Simulation summary

Crystal; Symmetry; Case; Theory; Remark; Result
AlKO12P4; C2/m, #12; n-type carriers; HSE06 with spin–orbit coupling; -; "Seebeck coefficient (1e+18 cm⁻³ doping, 600 K) -507 uV/K; Seebeck coefficient (1e+19 cm⁻³ doping, 600 K) -311 uV/K; Seebeck coefficient (1e+20 cm⁻³ doping, 600 K) -135 uV/K"
CdGdOSb; P4/nmm, #129; -; r²SCAN; -; volume per atom 21.6 Å3/atom
CuPd6SiSr2; C2/m, #12; -; r²SCAN; -; "imaginary part of the interband dielectric function at 3 eV 10; imaginary part of the interband dielectric function at 5 eV 4.0"
cubic perovskite F3HgRb; Pm-3m, #221; -; r²SCAN; -; compression modulus 60 GPa
K2OSe3U; Immm, #71; -; r²SCAN shifted to the HSE06 gap with spin–orbit coupling; -; "long-wavelength limit of the optical refractive index n∞ 2.66; ion-clamped dielectric constant 7.10; refractive index at 589 nm 2.74; birefringence Δn at long wavelengths 0.758; optical birefringence at 589 nm 0.683; energy at which direct absorption first reaches 1 per micrometre 0.99 eV"
InAlO2; R-3m; at 600 K; r²SCAN; These force constants put the top of the spectrum at 704 cm⁻¹, where frozen waves give 798, so the fit is doubtful; "50% thermal conductivity accumulation frequency 112 cm^-1; 90% thermal conductivity accumulation frequency 372 cm^-1"
Fm-3m NdS(100) on Pnma LaYO3(100); -; -; r²SCAN+rVV10; -; "shortest interatomic distance across the interface 2.34 Å; interface dipole potential 0.370 eV"
MoNb2W8; C2/m, #12; -; r²SCAN; -; volume per atom 16.2 Å3/atom
Cs2F4O2Os; C2/m, #12; +1.2% axial strain in the [001] direction; PBEsol; doubtful; "⟨ε∞⟩ 2.753; zero-frequency electronic refractive index (directional average) 1.659"
La3Rb4S8Y; R-3m, #166; -; r²SCAN+rVV10 shifted to the HSE06 gap; -; "long-wavelength limit of the optical refractive index n∞ 2.13; ion-clamped dielectric constant 4.53; refractive index at 589 nm 2.23; birefringence Δn at long wavelengths 0.099; optical birefringence at 589 nm 0.123; Abbe's number 15"
CdF6InRb; Imma, #74; -; r²SCAN; -; "number of electrons in occupied 5p states per In atom 0.5; indium 5p band centre (filled states only, valence band top at zero) -3.26 eV; number of electrons in occupied 2p states per F atom 5.7; fluorine 2p band centre (filled states only, valence band top at zero) -2.14 eV"
AuCu2Zn3; Cmmm, #65; -; r²SCAN; -; "width of the photon-energy range with hyperbolic dispersion 0.00 eV; average interband ε₂ between 800 and 2500 nm 16"
NbTe4Br; P-1; wavelength: 355, thickness: 2000, diameter: 50, bias: 3, gap: HSE06, bands: semilocal; HSE06, with r²SCAN's spin-orbit correction; -; calculated bandgap of the photodiode absorber 0.78 eV
In3PdRu2Sc3; P-62m, #189; recoil-free γ-ray resonance absorption by ruthenium-99; r²SCAN; -; "Ru Mössbauer shift δ (w.r.t. Ru metal) -0.22 mm/s; eQV_zz(Ru) 0.45 mm/s; Vzz(Ru) 5.76 ×10²¹ V/m²; (Vxx − Vyy)/Vzz at the Ru site 0.00"
Cr2NiS4; C2/m, #12; -; HSE06; -; calculated band-gap energy 1.58 eV
Al2TiCl8; C2/c; -; r²SCAN+U+rVV10; -; "distance to the convex hull 21 meV/atom; crystal density 2.27 g/cm3"
As2Ga4NP; P-4m2, #115; -; r²SCAN; -; volume per atom 18.8 Å3/atom
CsFeMo2O8; P-3, #147; -; r²SCAN+U; -; "Mo–O nearest-neighbor distance 1.72 Å; Fe–O nearest-neighbor distance 2.00 Å; Cs–O nearest-neighbor distance 3.29 Å"
CMgNTc; R3m, #160; -; r²SCAN; -; volume per atom 9.9 Å3/atom
Cu3Ir; I4/mmm, #139; -; LDA+SOC; doubtful: it includes the strain energy of another functional's geometry; formation energy per atom 0.15 eV/atom
BiScTe3; R3m; -; r²SCAN+rVV10; -; compression modulus 31 GPa
Ni3Pd3S8; R-3m, #166; -; r²SCAN; -; "saturation magnetisation μ_0M_s 0.031 T; spin polarisation P(EF) 47 %"
As4In2MgSn; I-42m, #121; vanadium-for-Sn substitution, in the growth environment that most promotes this defect; r²SCAN+rVV10 with HSE06 band edges; -; "defect formation energy at the valence band maximum (q = +1) 1.51 eV; defect formation energy at the valence band maximum (q = 0) 1.68 eV; defect formation energy at the valence band maximum (q = -1) 2.21 eV; defect formation energy at the valence band maximum (q = -2) 4.04 eV"
alpha-caesium chloride; Pm-3m, #221; -; r²SCAN+rVV10; -; "root-mean-square displacement of Cs along one axis at 0 K 0.049 Å; root-mean-square displacement of Cl along one axis at 0 K 0.066 Å"